Simulation summary

Within r²SCAN+rVV10, In2Se3 (Cc) is found to have a D_calc of 5.33 g/cc and a cohesive energy of 3.34 eV per atom. In experiments on In2Se3 (P63/mmc), the density is 5.67 g/cm³. In experiments on In2Se3 (phase not stated), the cohesive energy is 3.05 eV per atom (heats of formation).
AgMo2O2(PO4)(P2O7) (P21/c) was studied in r²SCAN+U, where its stiffness coefficient c46 equals 1.8 GPa.
TaMoCo4 (F-43m) was studied in r²SCAN, where its ε′(633 nm) equals -0.14 and its dielectric loss factor ε″ at 633 nm wavelength equals 29.
La2Y3In4 (P21/c) was studied in r²SCAN, where its modulus of rigidity equals 31.0 GPa, its E equals 78.2 GPa, its Poisson's coefficient ν equals 0.26, its D_calc equals 6.03 g/cc, its B equals 55.0 GPa and its elastic anisotropy (universal index) equals 0.43.
Ba3Pa2As2O5 (I4/mmm) was studied in r²SCAN, where its energy separation between the two highest valence bands equals 0.00 eV.
Within r²SCAN+U, a (011)-oriented surface of iron orthotantalate (FeTaO4) (P2/c) (outermost layer O, subsurface Fe) is found to have a γ_surf of 1.17 J/m^2.
RaBe2As2 (I4/mmm) was studied in r²SCAN, where its principal component of the electric field gradient at the radium site equals -16.8 ×10²¹ V/m², its asymmetry parameter η of the Ra EFG tensor equals 0.00, its principal component of the electric field gradient at the beryllium site equals 0.00 ×10²¹ V/m², its principal component of the electric field gradient at the arsenic site equals -1.90 ×10²¹ V/m², its asymmetry parameter η of the As EFG tensor equals 0.00 and its As quadrupolar coupling magnitude equals 14.3 MHz.
CrPt9Ga2 (P4/mmm) was studied in r²SCAN, where its N_3d(EF) of Cr in states/(eV·Cr atom) equals 2.56, its N_5d(EF) of Pt in states/(eV·Pt atom) equals 0.92, its N_4s(EF) of Ga in states/(eV·Ga atom) equals 0.052 and its N_4p(EF) of Ga in states/(eV·Ga atom) equals 0.096.
strontium cobaltate (SrCoO3) (Cmc21) was studied in r²SCAN+U, where its nearest-neighbour Co–O distance equals 1.78 Å and its nearest-neighbour Sr–O distance equals 2.65 Å.
Within HSE06 + spin-orbit coupling, holes in CaY2Te4 (P2/m) is found to have a maximum power factor divided by relaxation time at 300 K of 4.1 ×10¹⁰ W/(m K² s), a maximum power factor divided by relaxation time at 600 K of 13 ×10¹⁰ W/(m K² s) and a maximum power factor divided by relaxation time at 900 K of 23 ×10¹⁰ W/(m K² s).
Ir2ZrGe (Cmcm) was studied in r²SCAN, where its Drude plasma energy ħΩ_p equals 3.21 eV, its RMS Fermi velocity equals 3.19 ×10⁵ m/s, its ρ0λ product equals 17.2 ×10⁻¹⁶ Ω m², its min. plasma freq. equals 2.48 eV, its maximum plasma frequency equals 4.24 eV and its ρλ product along the best axis equals 11.1 ×10⁻¹⁶ Ω m².
Y3Ni7Al2 (R-3m) was studied in r²SCAN, where its Drude plasma energy ħΩ_p equals 3.52 eV, its RMS Fermi velocity equals 3.23 ×10⁵ m/s, its ρ0λ product equals 13.7 ×10⁻¹⁶ Ω m², its min. plasma freq. equals 2.73 eV, its maximum plasma frequency equals 4.71 eV and its ρλ product along the best axis equals 8.26 ×10⁻¹⁶ Ω m².
Within SCAN+rVV10, In2BiSb (P-4m2) is found to have a volume of 36.0 Å^3/atom.
The neutral O_i defect in Fr3IrF6 (Fm-3m) (calculated in a cell of 30 atoms) was studied in RS-DDH (remark: doubtful: differences from other cells or methods may come from unequal k-meshes, smearings or other settings), where its maximum local spin moment equals 0.956 μ_B.
Within r²SCAN, TiV6Al2 (C2/m) (remark: metallic, and in good metals electrons carry most of the heat) is found to have a Pugh's ductility index (B/G) of 1.80, a longitudinal acoustic velocity of 6.55 km/s, a transverse wave speed cT of 3.70 km/s, an average sound velocity of 4.12 km/s, a Debye temperature of 503 K and a κL,min of 1.3 W/mK.
Within r²SCAN+rVV10, BSF (P21/m) is found to have a stiffness coefficient c46 of -0.2 GPa.
the BiOI monolayer/NiTe2 interface was studied in r²SCAN+rVV10, where its unrelaxed work of separation W_sep equals 0.235 J/m^2, its interlayer distance equals 3.667 Å, its work function Φ of the contact equals 4.658 eV and its vacuum level shift on adding the 2D layer equals -0.031 eV.
C9H14N4O4 (P21) was studied in r²SCAN+rVV10 shifted to the HSE06 gap, where its refractive index n along [010] at λ = 589 nm equals 1.55, its refractive index at 589 nm nearly normal to the ab plane equals 1.72 and its n(589 nm) at 9° from the a axis equals 1.86.
Within GGA-PBEsol, CsCuTlBi (R3m) is found to have a formation enthalpy of -0.10 eV per atom.
Within r²SCAN, Zr3Pd3Zn2Al (Amm2) is found to have an Al quadrupolar coupling magnitude of 2.11 MHz and a highest zero-field quadrupole resonance frequency of the Al nuclei of 0.580 MHz.
Within r²SCAN+U, CsCeCl4 (Cmcm) is found to have a ΔE_hull of 53 meV atom⁻¹ and a D_calc of 2.92 g/cc.
LaPtP (P63/mmc) was studied in r²SCAN, where its avg. Bader charge (La) equals 1.70 e, its avg. Bader charge (Pt) equals -0.95 e and its avg. Bader charge (P) equals -0.75 e.
The Re_Ge defect in LiNbO3-type zinc metagermanate (R3c) (1/8 substitution) was studied in evGW0@r²SCAN, where its computed gap between the highest occupied and lowest unoccupied levels equals 2.074 eV.
Within r²SCAN+rVV10 with HSE06 band edges, tetragonal NbP(101)/monoclinic AlNbO4(110) (remark: this method failed a lab check: a barrier's change between two metals on one substrate) is found to have an Ec − EF at the interface of 1.00 eV and an EF − Ev at the interface of 4.12 eV.